Calculated properties

According to r2SCAN, Ca3Zn2Al9 (No. 71) has a formation enthalpy of -0.2 eV per atom.

At the PBEsol level, Ca3LaTe4 (No. 65) (at the lattice parameters of Ca3LaSe4) shows a density of states N(E) averaged over approximately E_F ± 0.2 eV of 0.218 states/eV per atom.

At the r2SCAN + spin-orbit coupling level, cuprite dicopper oxide (remark: The undoped crystal's own electrons and holes change the coefficient by 10 μV/K or more up to 10¹⁸ per cm³ at 600 K and up to 10¹⁹ at 900 K, and the second set's often at heavier doping and lower temperature too. Those values, of which some even have their sign reversed, hang on the gap, and on giving electrons and holes the same relaxation time. r2SCAN usually makes a gap too narrow. HSE06 gives these bands a gap of 1.92 eV) shows a Seebeck coefficient at zero doping and T = 600 K of -224 uV/K and a Seebeck coefficient at zero doping and T = 900 K of -172 uV/K.

According to r2SCAN, PbCd2O4 (No. 55) has a number of 6s electrons per lead atom in filled states of 0.9, a centre of gravity of the occupied Pb 6s states with respect to the top of the valence band of -6.78 eV, a number of 6p electrons per lead atom in filled states of 0.9, a centre of gravity of the occupied Pb 6p states with respect to the top of the valence band of -3.12 eV, a number of 4d electrons per cadmium atom in filled states of 9.9 and a centre of gravity of the occupied Cd 4d states with respect to the top of the valence band of -6.43 eV.

At the OFR2 level, face-centered cubic palladium shows a K_0 of 195 GPa. As measured, it has a bulk modulus of 190 GPa (298 K).

According to r2SCAN, Hf2CoPdCu2Al2 (No. 115) has an absolute value of the spin moment μ_S at the Co site (SOC included) of 1.46 Bohr magnetons.

At the HSE06 level, a (110)-oriented surface of ZrMnRh2 (No. 225) (t_film = 4.4 Å) shows a computed electronic band gap of 0.0 eV.

At the r2SCAN level, the AlGaN2(000-1)/ScGa2 interface shows a specific interface energy γ_i of 0.66 J/m^2.

At the r2SCAN+rVV10 and r2SCAN level, bismuth selenochloride (BiSeCl) (No. 62) shows a Fröhlich α (electrons) of 1.69, a polaron binding energy E_pol (electron) of 36 meV, an electron polaron effective mass of 0.66 m0 and a mean polar LO phonon energy of 21 meV.

According to r2SCAN, a (100)-oriented surface of Y2PdSi3 (No. 69) (terminated by 1.5 Y (out of 2 Y), with PdSi3 beneath) has an electron work function of 3.3 eV.

At the r2SCAN+rVV10 level, Cs4AgAuI2 (P2/m) shows a number of 5p electrons per iodine atom in filled states of 5.7 and a centre of gravity of the occupied I 5p states with respect to the top of the valence band of -2.15 eV.

At the r2SCAN+U level, MnTiO4 (No. 14) shows a root-mean-square displacement of Mn along one axis at 298 K of 0.053 Å, a root-mean-square displacement of Ti along one axis at 298 K of 0.066 Å and a root-mean-square displacement of O along one axis at 298 K of 0.067 Å.

At the r2SCAN level, Pd6Ge2Si (P-62m) shows a number of 4d electrons per palladium atom in filled states of 9.3, a barycentre of the filled part of the Pd 4d band referenced to the Fermi energy of -3.41 eV, a number of 4s electrons per germanium atom in filled states of 1.4, a barycentre of the filled part of the Ge 4s band referenced to the Fermi energy of -9.30 eV, a number of 4p electrons per germanium atom in filled states of 2.7 and a barycentre of the filled part of the Ge 4p band referenced to the Fermi energy of -4.07 eV.

At the LDA level, Ti3MoAl2 (No. 65) (remark: doubtful: it includes the strain energy of another functional's geometry) shows a formation enthalpy of -0.4 eV per atom.

At the r2SCAN+rVV10 level, CH5NTeZn (No. 61) shows a formation enthalpy of -0.3 eV per atom.

According to r2SCAN+rVV10, Cs2CuAmCl6 (No. 225) has an atomic volume of 28 A^3/atom.

According to HSE06, the C_{Ga}–F_{i} center in wurtzite gallium(III) nitride (No. 186) (remark: C_Ga–F_i(+2) can rearrange into a lower defect; C_Ga–F_i can rearrange into a lower defect; shallow levels aren't counted) has a most positive stable net charge of 2 e.

According to r2SCAN, RuCo2Ni2Al5 (No. 8) has a density of states N(E) averaged over approximately E_F ± 0.4 eV of 0.262 states/eV per atom, a degree of spin polarisation around E_F of 21.21 % and a highest spin magnetic moment among all atomic sites of 1.128 Bohr magnetons.

According to r2SCAN, Ti2Sn (No. 139) (+1.2% shear, axes [001] and [100]) has a wavenumber of the lowest-lying optical phonon at the Brillouin zone centre (negative if imaginary) of 191.2 1/cm.

At the HSE06+D3 level, WCl4 (C2/m) shows a computed electronic band gap of 1.1 eV.

At the SevenNet-0 (machine-learned potential) level, ReRh2 (No. 63) (+1% equibiaxial strain in (010)) shows a wavenumber of the lowest-lying optical phonon at the Brillouin zone centre (negative if imaginary) of 39.59 1/cm.

At the r2SCAN level, a (01-12)-oriented surface of tricalcium tungstate (Ca3WO6) (No. 148) (CaO2-terminated, with Ca beneath, from the bulk band edges) shows a surface EA of 1.1 eV.

According to r2SCAN+U, Cs2NpO2(SO4)2 (No. 14) has an energy above the convex hull of 0.0 meV per atom and a crystal density of 4.42 g/cm^3.

At the optB88-vdW level, a two-dimensional (2D) nanosheet of Lu2SnCl2 (No. 164) (1L) shows a cleaving energy of 0.4 J/m^2.

According to HSE06, Nd2CoPtO6 (P21/c) (remark: 4f levels left out) has a computed direct band gap of 3.47 eV and a computed band gap including spin-orbit coupling of 3.26 eV.

According to r2SCAN+rVV10, LaBiO4 (C2/c) has a crystal density of 7.93 g/cm^3, a ΔE vs. competing phases of 40 meV per atom and a cohesive energy of the solid of 5.22 eV per atom.

According to r2SCAN+rVV10, Sr8PtGa2 (No. 12) has a plasma energy of 2.02 eV, an rms electron group velocity at E_F of 3.60 ×10⁵ m/s, a ρ·λ of 48.1 ×10⁻¹⁶ Ω m², a minimum plasma energy ħω_p of 1.66 eV, a largest principal plasma frequency of 2.50 eV and a resistivity × MFP along the best axis of 33.3 ×10⁻¹⁶ Ω m².

According to r2SCAN+rVV10 with HSE06 band edges, a S_{F} center in RhSF (No. 156) (optimal growth conditions for forming the defect) (remark: further charges may be stable) has a defect formation energy ΔH_D,q (q = -1, E_F = E_V) of 2.07 eV.

At the r2SCAN level, SrPdWO6 (P312) shows a total (electronic + ionic) dielectric constant of 15.

According to r2SCAN with HSE06 band edges, a substitutional Tm impurity at the Ga site in luzonite-type Ga₀.₇₅Al₀.₂₅As (at the defect's most favorable μ limit) has a formation energy with the Fermi level at midgap of 2.15 eV.

At the HSE06 level, YInSc2Ga2N6 (Cm) (on the lattice of YInSc2Al2N6) shows a computed electronic band gap of 2.5 eV.

At the r2SCAN + spin-orbit coupling level, AgAlP2Se6 (No. 5) shows a spin splitting ΔE_VB of 10 meV, a valence-band linear Rashba/Dresselhaus spin-splitting coefficient of 0.21 eV Å, a CB spin splitting of 0.00 meV and a CB spin-splitting coefficient α of 0.05 eV Å.